Computed values

Ag (Im-3m) was studied in GGA-PBE, where its average band velocity magnitude at E_F equals 13.61 10⁵ m/s and its E − E_fcc equals 33.54 meV atom⁻¹.

B2 PdCu (Pm-3m) was studied in r²SCAN, where its average band velocity magnitude at E_F equals 4.346 10⁵ m/s, its ħω_p (directional average) equals 5.939 eV and its ⟨ρλ⟩ (orientational average) equals 9.928 10⁻¹⁶ Ω m².